First-principles data

## NiCuAl3 (P-3m1), on the lattice of PtCuAl3
DFT (PBEsol) results
density of states within about 0.2 eV of the Fermi energy: 0.204 states/eV per atom

## Np<sub>3</sub>Te<sub>4</sub> (I-43d, no. 220)
r²SCAN+rVV10 results
total magnetic moment per atom: 1.9 μ_B/atom